Computed values

bismuth magnesium selenide Bi2MgSe4 (R-3m)
functional: r2SCAN+rVV10
shear modulus: 22.0 GPa
Young's modulus: 55.2 GPa
Poisson ratio: 0.25
density: 6.74 g/cm³
hydrostatic bulk modulus: 34.5 GPa
universal anisotropy index: 0.92